PBEsol gives a neutral Zr interstitial in Ca2ZrPd9 [P4/mmm] (24-atom cell, from the pure elements) (remark: doubtful: the cell, or its vacuum, may be too small for this result) an E_form of 1.83 eV.
r2SCAN+rVV10 predicts that 1L-MoSSe (S side down)/Rh(111) has an unrelaxed W_sep of 1.664 J/m², an equilibrium interlayer distance deq of 2.164 angstrom, a work function Φ of the contact of 5.215 eV and a ΔE_vac on adding the sheet of -0.849 eV.